First-principles data

Crystal & Symmetry & Functional & Result \\
\hline
ZrNiRh₂ & P4/mmm, tetragonal & r²SCAN & E above hull 0.0 meV atom⁻¹; atomization energy per atom 5.95 eV per atom; DOS at the Fermi level 0.69 per eV per atom; Sommerfeld parameter γ from the bare DOS at E_F 6.52 mJ/(mol K²); D_calc 10.17 g/cm³ \\
Ruddlesden-Popper Sr₂FeO₄ & - & r2SCAN+U & E above hull 0.0 meV atom⁻¹; DOS at the Fermi level 0.09 per eV per atom; Sommerfeld parameter γ from the bare DOS at E_F 1.47 mJ/(mol K²); D_calc 5.30 g/cm³ \\